First-principles data

With DFT (r2SCAN), we obtain for Hg4TeS3 [P-43m] a ΔH_mix relative to HgTe (F4̄3m) and HgS (F4̄3m) of 24.31 meV per atom.